Computed values

1. La4Ir2Ag [R-3m, rhombohedral]: r2SCAN+rVV10 energy above hull 67 meV/atom, cohesive energy 5.58 eV/atom, states at Fermi level 0.73 per eV per atom, unenhanced Sommerfeld coefficient 11.97 mJ/(mol K²), density 8.09 g/cm³, formation energy with spin-orbit coupling -0.511 eV/atom